First-principles data

| Crystal | Space group | System | Functional | Remark | Result |
|---|---|---|---|---|---|
| alpha-Al2O3 | R-3c | Cl on O's site next to Zr on Al's site | HSE06 | Cl_O–Zr_Al(-1) has rearranged away from the named sites; the host may rearrange around Cl_O–Zr_Al(-1) | total magnetization for charge state q = -1 1 Bohr magnetons |
| monoclinic HfO₂ | P2₁/c | complex formed by a Hf monovacancy and S on the O site | HSE06 | S_O–v_Hf(0) can rearrange into a lower defect; S_O–v_Hf can rearrange into a lower defect | total magnetization for charge state q = 0 0 Bohr magnetons |
| 4H-SiC | P63mc | P on Si's site next to Ti on Si's site | HSE06 | - | total magnetization for charge state q = +1 0 Bohr magnetons; total magnetization for charge state q = 0 1 Bohr magnetons |
| wurtzite AlN | - | complex formed by a N monovacancy and Ge on the Al site | HSE06 | a lower state of Ge_Al–v_N(-3) may be missing | total magnetization for charge state q = -3 1 Bohr magnetons |
| alpha-quartz GeO2 | P3121 | Ti on Ge's site | HSE06 | - | total magnetization for charge state q = +1 1 Bohr magnetons; total magnetization for charge state q = 0 0 Bohr magnetons |
| baddeleyite (ZrO₂) | - | complex formed by Y on the Zr site and Sc on the Zr site | HSE06 | the host may rearrange around Sc_Zr–Y_Zr(0) | total magnetization for charge state q = 0 0 Bohr magnetons |
| HfZrO4 | Pc | Sr on Hf's site next to Ta on Hf's site, an ordered alloy | HSE06 | another spin is within 0.1 eV | total magnetization for charge state q = -3 0 Bohr magnetons |